Computed values

DFT-r2SCAN predicts that MgAg2TiSe4 (I-4) has a volume of the unit cell of 417.1 Å³, a number of atoms in the cell of 16 and a volume per atom of 26.07 Å³.